Formula & Symmetry & Method & Resistivity times mean free path along worst axis [×10⁻¹⁶ Ω m²] \\
\hline
Ni2SnSe3 & R-3m & r2SCAN+rVV10 & 20.3 \\
Ca2Pt6SiB & R-3m & r²SCAN & 26.6 \\
In3Se2 & Fdd2 & r2SCAN+rVV10 & 70.3 \\
MnRu5Al6 & Cmmm & r²SCAN & 19.6 \\